crystal & symmetry & method & permittivity at 633 nm (ε1) & permittivity at 633 nm (ε2) \\
\hline
Y2RhIrSi2 & Pmc21 & r2SCAN & 6.4 & 13 \\
Mo5 Nb1 V6 & Cmmm & r2SCAN & -0.53 & 29 \\
Ni4 Y1 Zn1 & F-43m & r2SCAN & -14 & 21 \\
Fe2 Ni1 & P-3m1 & r2SCAN & -3.8 & 22 \\
Y6PdSi2 & P-62m & r2SCAN & 2.2 & 12 \\
Ti1 W5 & Cmmm & r2SCAN & -1.5 & 25 \\
BaPdH4 & Cmcm & r2SCAN & -1.6 & 3.2 \\
In1 Ni8 Sc3 & R3m & r2SCAN & -8.0 & 18 \\